DFT results

Compound & Space group & Theory & Result \\
\hline
Rb$_{2}$Se$_{3}$ (rubidium selenide) & Cmc2$_{1}$ & HSE06+SOC & intrinsic carrier density at 900 K 1.7e+16 cm⁻³ \\
Te & R-3 & HSE06+SOC & intrinsic carrier density at 600 K 7.1e+16 cm⁻³; intrinsic carrier density at 900 K 2.2e+18 cm⁻³ \\